Within r2SCAN+D3, ZnSe is found to have a cell volume V of 179.0 Å³ and a number of atoms in the cell of 8.
K2Os3O5Cl7 [C2/c] was studied in r²SCAN, where its cell volume V equals 1399 Å³, its number of atoms in the cell equals 68 and its volume per atom equals 20.58 Å³.